{"compound": "Cu2AgNi", "space_group": "P21/m, #11", "method": "PET-MAD-S 1.6 (machine-learned potential)", "unit cell volume [Å³]": 102.1, "number of formula units Z": 2}